Computed values

When LaZr2N3 (space group P63/mmc) is calculated with r2SCAN, the unit cell volume is 328.6 Å³, the number of formula units Z is 4 and the volume per atom is 13.69 Å³.
When Bi₄NaS₇ (space group P3̄m1, no. 164) is calculated with r2SCAN+rVV10, the volume of the conventional unit cell is 300.8 Å³ and the number of formula units Z is 1.